DFT (PBEsol) gives Gd2CoAl4Si2 (I4/mmm) (under +1.5% shear between [110] and [001]) an average nearest-neighbor distance of 2.585 Å, a smallest first-neighbour distance of aluminum of 2.401 Å and a maximum distance from Al to its first-shell neighbors of 3.078 Å.
r²SCAN+rVV10 predicts that ZnIn2SnP4 (I-4) has a modulus of rigidity (G) of 38 GPa and a Young's modulus E of 98 GPa.
DFT (r2SCAN) gives LiBi2IrO6 (P21/c) an effective electron mass in the b direction of 1.9 m0, a me* (11° from c*) of 3.6 m0 and an electron mass 11° off the a-axis of 7.5 m0.
hybrid DFT (HSE06) gives LaZnPO (R-3m) a calculated Eg^dir of 1.99 eV, a calculated band gap with SOC of 1.96 eV, a density ρ of 5.64 g cm⁻³ and an energy relative to the most stable decomposition products of -106 meV per atom. In the lab, LaZnPO (P4/nmm) shows a band gap of 1.5 eV (approximate). In the lab, LaZnPO (phase not stated) shows an optical gap of 1.7 eV (direct allowed; weak absorption tail below 3 eV, assigned with bulk data and calculations, optical absorption).
DFT (r2SCAN) predicts that Ba2Pd6SiP (R-3m) has a formation energy of -0.79 eV atom⁻¹.
DFT (r2SCAN) predicts that SrLi6Zn4 (P-6m2) has a calculated band gap of 0.00 eV.
DFT (r2SCAN) predicts that Pa4NpO10 (R-3m) has a N(EF) of 0.36 per eV per atom.
r²SCAN+U gives RbAg2FeV2O8 (P-3) (T/K = 300) a lattice heat conductivity of 1.7 W/m·K, a kL (no isotope scattering) of 1.7 W/m·K, a lattice contribution to the thermal conductivity with 100 nm grains of 1.4 W/m·K, a phonon thermal diffusivity of 0.71 mm²/s, a volumetric heat capacity at constant volume of 2.38 MJ/(m³ K) and a heat-capacity-weighted anharmonic phonon linewidth as a percentage of frequency of 4.6.
DFT (r2SCAN) predicts that Sr3Pt2Zn9 (Immm) has a real permittivity ε′ at 633 nm of -12 and an ε″(633 nm) of 14.
hybrid DFT (HSE06) predicts that Be3Zn3Te4Se2 (P1) has an aggregate compressional wave velocity VP of 4.427 km/s, a polycrystalline transverse sound velocity of 2.528 km/s and a ΘD (elastic) of 291.3 K.
DFT (r2SCAN) gives TiNb7N12 (Pm) a density ρ of 7.29 g cm⁻³, an energy relative to the most stable decomposition products of 48 meV per atom, an atomization energy per atom of 6.52 eV atom⁻¹ and a Fermi-level density of states of 0.20 per eV per atom.
DFT (r2SCAN) predicts that PbLaS2F (P4/nmm) (fixed BaLaS2F cell) (remark: without LO-TO splitting) has a top zone-centre optical mode of 345 cm⁻¹.
DFT (r2SCAN) gives TiV2Cu (P4mm) a mean imaginary part of the interband dielectric function from 800 to 2500 nm of 45.
r²SCAN+rVV10 gives Li2PdGa (F-43m) a mean atomic volume of 13.7 Å3/atom.
DFT (r2SCAN) gives YTc2 (Pbcm) a modulus of rigidity (G) of 18 GPa and a Young's modulus E of 52 GPa.
DFT (r2SCAN) predicts that CaZn(CO3)2 (R-3) has a bulk modulus B0 of 106 GPa.